First-principles data

According to DFT-r2SCAN, HfMn2Zn3 (P4/mmm) (remark: not the ground state) has a volume of the conventional unit cell of 92.41 Å³, a number of formula units Z of 1 and a volume per atom of 15.40 Å³. At the DFT-PBEsol level, Al₄Ru₂CoCu (#38) shows a unit cell volume of 202.4 Å³ and a number of formula units Z of 2. According to r2SCAN+rVV10, Cs₂TaBr₄F₂ (#12) has a conventional cell volume (18 atoms) of 571.3 Å³. According to SevenNet-l3i5 (machine-learned potential), TaRu₅ (#38) has a volume of the unit cell of 175.4 Å³ and a number of formula units Z of 2. According to SCAN+rVV10, CaSe₂ (#12) has a volume of the unit cell of 175.7 Å³ and a number of formula units Z of 2. According to DFT-HSE06, ZrMoC₂ (#160) has a unit cell volume (hexagonal axes, Z = 3) of 137.4 Å³ and a volume per atom of 11.45 Å³. According to BLYP, CaSn2Te3 (P-3m1) has a conventional cell volume of 214.0 Å³ and a number of formula units Z of 1. At the DFT-HSE06 level, TiNiAl₆ (#5) shows a cell volume V (Z = 6) of 713.9 Å³. According to r2SCAN+rVV10, C₁₂H₂₄MnN₆O₈ (#2) has a cell volume V of 454.9 Å³ and a number of atoms in the cell of 51. According to DFT-PBE, NbP (I41md) has a volume of the conventional unit cell (Z = 4) of 127.7 Å³ and a volume per atom of 15.97 Å³. At the r2SCAN+rVV10 level, RaSbO₂Br (#63) shows a cell volume V of 464.2 Å³ and a number of formula units Z of 4. According to DFT-PBEsol, CaCdS₂O₈ (#38) has a unit cell volume of 297.7 Å³ and a number of atoms in the cell of 24.